Computed values

LaZnIn in C2/m by r2SCAN -> elastic Debye temperature θD 258.7 K
orthorhombic MgOsO4 in Pnc2 by PBEsol -> elastic Debye temperature θD 520.1 K
tetragonal Fr2PIBr4 in I4mm by PBE0 -> elastic Debye temperature θD 95.50 K
tetragonal Ca3AsBrCl2 in P4/mmm by PBEsol -> elastic Debye temperature θD 322.6 K